Calculated properties

Within r2SCAN, Sc₂Ba₃O₅Se [P4/mmm] (at 600 K) is found to have a cubic anharmonic force as a percentage of the harmonic force at classical thermal displacements of 20, a percentage contribution of four-phonon processes to the scattering of heat-carrying phonons of 18 and a wave-like tunneling share of κ_L in percent of 18.